compound & space group & method & remark & result & expt. \\
\hline
Ba$_3$Ho$_4$O$_9$ (barium holmium oxide) & R32 & DFT-r2SCAN & 4f levels left out & computed minimum direct band gap 3.83 eV & - \\
CsKLiSb & P-3m1 & HSEsol & - & computed minimum direct band gap 1.14 eV; computed band gap with SOC 0.96 eV; crystal density 3.32 g/cm³; decomposition energy (negative if stable) 57 meV/atom & - \\
Rb$_4$As$_3$ (rubidium arsenide) & Cmcm & DFT-HSE06 & - & computed minimum direct band gap 0.71 eV & - \\
SrCdSbH & P3m1 & DFT-HSE06 & - & computed minimum direct band gap 1.92 eV; computed band gap with SOC 1.50 eV; computed min. direct gap (incl. SOC) 1.71 eV & - \\
monoclinic Sm$_2$SiO$_4$Te & - & DFT-HSE06 & 4f levels left out & computed minimum direct band gap 2.51 eV; computed band gap with SOC 2.37 eV; computed min. direct gap (incl. SOC) 2.37 eV & - \\
Rb$_3$PuBr$_6$ (rubidium plutonium bromide) & P2$_1$/c & DFT-HSE06 & - & computed minimum direct band gap 3.62 eV & - \\
orthorhombic perovskite barium metatitanate & - & DFT-HSE06 & - & computed minimum direct band gap 4.19 eV; computed band gap with SOC 3.75 eV & BaTiO3 (P4mm): band gap 3.2 eV (undoped); BaTiO3 (tetragonal, P4mm): smallest direct gap 3.13 eV (single crystal, 298 K, from k^2 extrapolation, optical absorption edge) \\
Pb$_4$MgSe$_5$ (lead magnesium selenide) & R$\bar{3}$m & DFT-HSE06 & - & computed minimum direct band gap 0.83 eV; computed band gap with SOC 0.23 eV; computed min. direct gap (incl. SOC) 0.31 eV & - \\